First-principles data

TiSn3O8 [Immm], missing Ti atom by r2SCAN with HSE06 band edges (remark: further charges may be stable) => zero-phonon line energy E_ZPL for capture of an electron by the defect with charge -3 1.79 eV, Franck–Condon relaxation energy on electron trapping by the -3 charge state 0.89 eV, average phonon energy ⟨ħω⟩ for electron trapping at a defect of charge -3 54 meV, lower-bound Huang-Rhys factor for capture of an electron by the defect with charge -3 16.4, classical activation energy for non-radiative electron capture by a centre of charge -3 0.23 eV, photoluminescence peak energy for radiative recombination of a conduction-band electron with the defect in charge state -3 0.90 eV